Ba₃Cu₂Ga₉ (Immm) | r2SCAN | energy above hull: 106 meV/atom | cohesive energy: 3.17 eV/atom | states at Fermi level: 0.34 per eV per atom | unenhanced Sommerfeld coefficient: 11.2 mJ/(mol K²) | density: 6.21 g/cm³
Ac2HgIO8 (C2/m) | r2SCAN | energy above hull: 56 meV/atom | cohesive energy: 4.38 eV/atom | states at Fermi level: 0.34 per eV per atom | unenhanced Sommerfeld coefficient: 9.6 mJ/(mol K²) | density: 7.66 g/cm³ | formation energy with spin-orbit coupling: -1.745 eV/atom
MnCo2GaC (P4/mmm) | r2SCAN | energy above hull: 160 meV/atom | cohesive energy: 4.65 eV/atom | states at Fermi level: 0.41 per eV per atom | unenhanced Sommerfeld coefficient: 4.85 mJ/(mol K²) | density: 7.63 g/cm³
ZrCo₄Si₂ (P4₂/mnm) | r2SCAN | energy above hull: 54 meV/atom | cohesive energy: 5.33 eV/atom | states at Fermi level: 0.71 per eV per atom | unenhanced Sommerfeld coefficient: 11.69 mJ/(mol K²) | density: 7.19 g/cm³
RbMnPaSe₃ (Cmcm) | r2SCAN+rVV10 | energy above hull: 16 meV/atom | cohesive energy: 4.60 eV/atom | states at Fermi level: 0.14 per eV per atom | unenhanced Sommerfeld coefficient: 1.92 mJ/(mol K²) | density: 5.92 g/cm³ | formation energy with spin-orbit coupling: -1.383 eV/atom
ordered Y₃BiTe₀.₅Se₁.₅ (C2/m) | r2SCAN+rVV10 | energy above hull: 32 meV/atom | cohesive energy: 5.13 eV/atom | states at Fermi level: 0.36 per eV per atom | unenhanced Sommerfeld coefficient: 5.10 mJ/(mol K²) | density: 6.77 g/cm³ | formation energy with spin-orbit coupling: -1.638 eV/atom
Ru4Rh2Pt3 (C2/m) | r2SCAN | energy above hull: 24 meV/atom | cohesive energy: 5.91 eV/atom | states at Fermi level: 0.97 per eV per atom | unenhanced Sommerfeld coefficient: 20.61 mJ/(mol K²) | density: 15.6 g/cm³ | formation energy with spin-orbit coupling: -0.010 eV/atom
YSc₂Mg₃ (P4/mmm) | r2SCAN | energy above hull: 10 meV/atom | cohesive energy: 2.94 eV/atom | states at Fermi level: 1.01 per eV per atom | unenhanced Sommerfeld coefficient: 14.22 mJ/(mol K²) | density: 2.81 g/cm³
FrNbTe₃ (P6₃mc) | r2SCAN+rVV10 | energy above hull: 0.0 meV/atom | states at Fermi level: 0.25 per eV per atom | unenhanced Sommerfeld coefficient: 2.90 mJ/(mol K²) | density: 6.34 g/cm³ | formation energy with spin-orbit coupling: -0.757 eV/atom
ScMg₃Rh₃ (Cmmm) | r2SCAN | energy above hull: 71 meV/atom | cohesive energy: 4.23 eV/atom | states at Fermi level: 0.33 per eV per atom | unenhanced Sommerfeld coefficient: 5.53 mJ/(mol K²) | density: 5.83 g/cm³
V₇S₁₂ (C2/m) | r2SCAN+rVV10 | energy above hull: 33 meV/atom | cohesive energy: 4.90 eV/atom | states at Fermi level: 0.32 per eV per atom | unenhanced Sommerfeld coefficient: 14.4 mJ/(mol K²) | density: 3.89 g/cm³
Cs₉Tl₄O₃ (I23) | r2SCAN | energy above hull: 12 meV/atom | cohesive energy: 2.15 eV/atom | states at Fermi level: 0.36 per eV per atom | unenhanced Sommerfeld coefficient: 13.4 mJ/(mol K²) | density: 5.54 g/cm³ | formation energy with spin-orbit coupling: -0.753 eV/atom
La₃Co₂Si₂ (Pbcm) | r2SCAN | energy above hull: 90 meV/atom | cohesive energy: 4.83 eV/atom | states at Fermi level: 0.70 per eV per atom | unenhanced Sommerfeld coefficient: 11.48 mJ/(mol K²) | density: 6.66 g/cm³
VFeB₃ (Cmcm) | r2SCAN | energy above hull: 0.0 meV/atom | cohesive energy: 6.16 eV/atom | states at Fermi level: 0.36 per eV per atom | unenhanced Sommerfeld coefficient: 4.30 mJ/(mol K²) | density: 5.90 g/cm³
TaCo₅Ga₄ (P4/mmm) | r2SCAN | energy above hull: 64 meV/atom | cohesive energy: 4.49 eV/atom | states at Fermi level: 0.33 per eV per atom | unenhanced Sommerfeld coefficient: 7.7 mJ/(mol K²) | density: 10.2 g/cm³ | formation energy with spin-orbit coupling: -0.199 eV/atom
V₃Ni₁₂Zn (P4/mmm) | r2SCAN | energy above hull: 24 meV/atom | cohesive energy: 4.65 eV/atom | states at Fermi level: 0.62 per eV per atom | unenhanced Sommerfeld coefficient: 23.4 mJ/(mol K²) | density: 8.78 g/cm³
GeAs (I4mm) | r2SCAN | energy above hull: 149 meV/atom | cohesive energy: 3.29 eV/atom | states at Fermi level: 0.24 per eV per atom | unenhanced Sommerfeld coefficient: 1.12 mJ/(mol K²) | density: 6.01 g/cm³ [expt.: density 6.1 g/cm³ (tetragonal high-pressure phase (distorted NaCl), quenched, X-ray density)]
SrY₂Mg₃ (P4/mmm) | r2SCAN | energy above hull: 25 meV/atom | cohesive energy: 2.61 eV/atom | states at Fermi level: 0.87 per eV per atom | unenhanced Sommerfeld coefficient: 12.36 mJ/(mol K²) | density: 3.07 g/cm³
Ba₂SnBi₄ (I4/mmm) | r2SCAN+rVV10 | energy above hull: 131 meV/atom | cohesive energy: 3.16 eV/atom | states at Fermi level: 0.51 per eV per atom | unenhanced Sommerfeld coefficient: 8.40 mJ/(mol K²) | density: 8.03 g/cm³ | formation energy with spin-orbit coupling: -0.594 eV/atom
Rb₄AcPa₃O₁₂ (Im3̄m) | r2SCAN | energy above hull: 83 meV/atom | cohesive energy: 6.01 eV/atom | states at Fermi level: 0.44 per eV per atom | unenhanced Sommerfeld coefficient: 21.0 mJ/(mol K²) | density: 6.78 g/cm³ | formation energy with spin-orbit coupling: -3.067 eV/atom
B2 RhIn | r2SCAN | energy above hull: 0.0 meV/atom | cohesive energy: 4.44 eV/atom | states at Fermi level: 0.64 per eV per atom | unenhanced Sommerfeld coefficient: 3.04 mJ/(mol K²) | density: 10.99 g/cm³
Ag2SnAsTe4 (P2/m) | r2SCAN+rVV10 | energy above hull: 21 meV/atom | cohesive energy: 2.96 eV/atom | states at Fermi level: 0.20 per eV per atom | unenhanced Sommerfeld coefficient: 3.84 mJ/(mol K²) | density: 7.29 g/cm³ | formation energy with spin-orbit coupling: -0.093 eV/atom
Mg2Pd3P2 (C2/m) | r2SCAN | energy above hull: 81 meV/atom | cohesive energy: 3.83 eV/atom | states at Fermi level: 0.35 per eV per atom | unenhanced Sommerfeld coefficient: 5.81 mJ/(mol K²) | density: 6.45 g/cm³
Au₂ZnSn₂ (P2₁/m) | r2SCAN | energy above hull: 80 meV/atom | cohesive energy: 3.04 eV/atom | states at Fermi level: 0.34 per eV per atom | unenhanced Sommerfeld coefficient: 4.05 mJ/(mol K²) | density: 11 g/cm³ | formation energy with spin-orbit coupling: -0.074 eV/atom